{"compound": "Zn2SnF6", "space_group": "P-31m", "method": "r2SCAN shifted to the HSE06 gap", "refractive index extrapolated to infinite wavelength": 1.67, "clamped-ion dielectric permittivity ε(∞)": 2.80, "n(589 nm)": 1.71, "long-wavelength Δn": 0.004, "birefringence at 589 nm": 0.005, "ν_d": 28}
{"compound": "NASICON NaSn2(PO4)3", "space_group": "R-3c", "method": "r2SCAN shifted to the HSE06 gap", "refractive index extrapolated to infinite wavelength": 1.59, "clamped-ion dielectric permittivity ε(∞)": 2.54, "n(589 nm)": 1.61, "long-wavelength Δn": 0.010, "birefringence at 589 nm": 0.009, "ν_d": 68}
{"compound": "RbLaTeSe", "space_group": "R3m", "method": "r2SCAN+rVV10 shifted to the HSE06 gap", "refractive index extrapolated to infinite wavelength": 2.33, "clamped-ion dielectric permittivity ε(∞)": 5.44, "n(589 nm)": 2.54, "long-wavelength Δn": 0.130, "birefringence at 589 nm": 0.206, "absorption threshold for vertical transitions at α = 1 μm⁻¹ [eV]": 2.91}
{"compound": "LaC2AtO6", "space_group": "C2/c", "method": "r2SCAN shifted to the HSE06 gap with spin–orbit coupling", "refractive index extrapolated to infinite wavelength": 1.85, "clamped-ion dielectric permittivity ε(∞)": 3.42, "n(589 nm)": 1.89, "long-wavelength Δn": 0.228, "birefringence at 589 nm": 0.254, "ν_d": 27}